Within revTPSS, tetragonal SrAg2SiSe4 [#121] is found to have a unit cell volume of 395.4 Å³ and a number of atoms in the cell of 16.
Within rev-vdW-DF2, La2SI2 [R-3m] is found to have a unit cell volume (hexagonal axes) of 505.2 Å³ and a number of formula units Z of 3.
Within SCAN, TlGaBi2 [P4/mmm] is found to have a volume of the conventional unit cell (Z = 1) of 115.3 Å³.
orthorhombic NaNp2F9 [#62] was studied in r2SCAN+U, where its volume of the unit cell (Z = 4) equals 666.2 Å³.
Within HSE, Cr2Mn3Al [P4/mmm] is found to have a volume of the conventional unit cell (6 atoms) of 66.33 Å³.
Co2ZrSi2 [I4/mmm] was studied in r²SCAN, where its unit-cell volume equals 133.6 Å³ and its number of formula units Z equals 2.
cubic RuBi2 [#225] was studied in DFT-LDA, where its cell volume V equals 283.0 Å³ and its number of formula units Z equals 4.
Within HSEsol, Na3Cu3P2 [R-3m] is found to have a cell volume (hexagonal axes, 24 atoms) of 439.4 Å³.